Computed values

r²SCAN gives Ni14AlAs (space group P4/mmm) a n(Ni 3d) per atom summed over filled states of 8.8, an E_F-referenced center of mass of the occupied Ni 3d partial DOS of -2.28 eV, a n(Al 3p) per atom summed over filled states of 2.5, an E_F-referenced center of mass of the occupied Al 3p partial DOS of -4.44 eV, a n(As 4s) per atom summed over filled states of 1.7 and an E_F-referenced center of mass of the occupied As 4s partial DOS of -12.72 eV.
r²SCAN predicts that AgBiF5 (space group C2/c) has a n(Ag 4d) per atom summed over filled states of 9.3, an occupied Ag 4d band center relative to the valence band maximum of -2.47 eV, a n(Bi 6s) per atom summed over filled states of 1.8, an occupied Bi 6s band center relative to the valence band maximum of -7.69 eV, a n(Bi 6p) per atom summed over filled states of 0.9 and an occupied Bi 6p band center relative to the valence band maximum of -4.62 eV.